Calculated properties

Crystal, Space group, System, Theory, Surface EA [eV]
TiSe3, P21/m, "(10-1)-oriented surface, Se-terminated, with 2 Se beneath, from the bulk band edges", r2SCAN+rVV10, 4.70
CuAsO4, I41md, "(100)-oriented surface, 9.5 Å thick film", TM, 7.28